interface between Au and ZnSe (110)
functional: r²SCAN
interface energy: 0.91 J/m²

TiSi2 on InAlP2(001)
functional: r²SCAN
interface energy: 1.25 J/m²

V on SiGe(110)
functional: r²SCAN
interface energy: 0.221 J/m²

ScCu on InAlAs2(110)
functional: r²SCAN
interface energy: -0.76 J/m²

interface between AuCu and Ge (111)
functional: r²SCAN
interface energy: 0.57 J/m²

interface between Sb and InAlP2 (001)
functional: r²SCAN
interface energy: 0.628 J/m²

Ti4P3 on GaSb(110)
functional: r²SCAN
interface energy: 1.06 J/m²

TiIr3 on InGaP2(110)
functional: r²SCAN
interface energy: 0.37 J/m²

IrSi on In2AsP(001)
functional: r²SCAN
interface energy: 1.15 J/m²

interface between VB2 and ZnO (0001)
functional: r²SCAN
interface energy: -0.21 J/m²

Ti on ZnTe(110)
functional: r²SCAN
interface energy: 0.00 J/m²

interface between ZrSi2 and Si (110), with Mo segregation
functional: r²SCAN
interface energy: 1.05 J/m²